- CuInGa (space group Pmmm, orthorhombic): r2SCAN electron occupation of the 3d subshell per copper atom 9.7, DOS-weighted average of E − EF over occupied Cu 3d states -3.66 eV, electron occupation of the 5s subshell per indium atom 1.1, DOS-weighted average of E − EF over occupied In 5s states -5.83 eV, electron occupation of the 5p subshell per indium atom 2.1, DOS-weighted average of E − EF over occupied In 5p states -3.72 eV
- SrIr2GaSn (space group P4/nmm, tetragonal): r2SCAN electron occupation of the 5d subshell per iridium atom 8.3, DOS-weighted average of E − EF over occupied Ir 5d states -2.51 eV, electron occupation of the 4s subshell per gallium atom 1.3, DOS-weighted average of E − EF over occupied Ga 4s states -6.78 eV, electron occupation of the 4p subshell per gallium atom 2.1, DOS-weighted average of E − EF over occupied Ga 4p states -3.56 eV
- spinel copper cobalt sulfide: r2SCAN electron occupation of the 3d subshell per copper atom 9.6, DOS-weighted average of E − EF over occupied Cu 3d states -2.76 eV, electron occupation of the 3d subshell per cobalt atom 7.6, DOS-weighted average of E − EF over occupied Co 3d states -1.89 eV, electron occupation of the 3p subshell per sulfur atom 4.6, DOS-weighted average of E − EF over occupied S 3p states -4.03 eV
- La2AuGe3 (space group Fmmm, orthorhombic): r2SCAN electron occupation of the 4s subshell per germanium atom 1.3, DOS-weighted average of E − EF over occupied Ge 4s states -9.25 eV, electron occupation of the 4p subshell per germanium atom 2.9, DOS-weighted average of E − EF over occupied Ge 4p states -3.35 eV
- Pr2Ti2O7 (space group P21): r2SCAN electron occupation of the 5d subshell per praseodymium atom 1.2, Pr 5d-band center vs. VBM (occupied states) -2.53 eV, electron occupation of the 3d subshell per titanium atom 2.0, Ti 3d-band center vs. VBM (occupied states) -2.82 eV, electron occupation of the 2p subshell per oxygen atom 4.9, O 2p-band center vs. VBM (occupied states) -1.91 eV
- BaCuB2O5 (space group C2, monoclinic): r2SCAN electron occupation of the 5p subshell per barium atom 5.9, Ba 5p-band center vs. VBM (occupied states) -11.11 eV, electron occupation of the 3d subshell per copper atom 9.2, Cu 3d-band center vs. VBM (occupied states) -1.83 eV, electron occupation of the 2p subshell per boron atom 1.1, B 2p-band center vs. VBM (occupied states) -5.36 eV
- Rb2MnSe2 (space group Ibam): r2SCAN+rVV10 electron occupation of the 4p subshell per rubidium atom 6.0, Rb 4p-band center vs. VBM (occupied states) -10.97 eV, electron occupation of the 3d subshell per manganese atom 5.4, Mn 3d-band center vs. VBM (occupied states) -2.24 eV, electron occupation of the 4p subshell per selenium atom 5.2, Se 4p-band center vs. VBM (occupied states) -1.66 eV
- CsCdAlSb2 (space group Cmme): r2SCAN+rVV10 electron occupation of the 5p subshell per cesium atom 6.0, Cs 5p-band center vs. VBM (occupied states) -9.40 eV, electron occupation of the 4d subshell per cadmium atom 10, Cd 4d-band center vs. VBM (occupied states) -9.11 eV, electron occupation of the 3p subshell per aluminum atom 2.0, electron occupation of the 5s subshell per antimony atom 1.7
- ordered BaMg2In0.5Ga1.5 (space group P-4m2, tetragonal): r2SCAN electron occupation of the 5p subshell per barium atom 6.0, DOS-weighted average of E − EF over occupied Ba 5p states -13.57 eV, electron occupation of the 5s subshell per indium atom 1.5, DOS-weighted average of E − EF over occupied In 5s states -5.20 eV, electron occupation of the 5p subshell per indium atom 2.8, DOS-weighted average of E − EF over occupied In 5p states -1.80 eV
- Ba5As9 (space group Fdd2, orthorhombic): r2SCAN+rVV10 electron occupation of the 5p subshell per barium atom 6.0, DOS-weighted average of E − EF over occupied Ba 5p states -13.79 eV, electron occupation of the 4s subshell per arsenic atom 1.7, DOS-weighted average of E − EF over occupied As 4s states -10.75 eV, electron occupation of the 4p subshell per arsenic atom 4.0, DOS-weighted average of E − EF over occupied As 4p states -2.83 eV
- La4MgTe7 (space group Cm, monoclinic): r2SCAN+rVV10 electron occupation of the 5d subshell per lanthanum atom 1.8, electron occupation of the 4f subshell per lanthanum atom 0.2, La 4f-band center vs. VBM (occupied states) -1.35 eV, electron occupation of the 5s subshell per tellurium atom 1.7, Te 5s-band center vs. VBM (occupied states) -10.38 eV, electron occupation of the 5p subshell per tellurium atom 4.6
- SrBi2O4 (space group R-3m, rhombohedral): r2SCAN+rVV10 electron occupation of the 6s subshell per bismuth atom 1.6, Bi 6s-band center vs. VBM (occupied states) -8.26 eV, electron occupation of the 6p subshell per bismuth atom 1.5, Bi 6p-band center vs. VBM (occupied states) -3.15 eV, electron occupation of the 2p subshell per oxygen atom 5.0, O 2p-band center vs. VBM (occupied states) -2.02 eV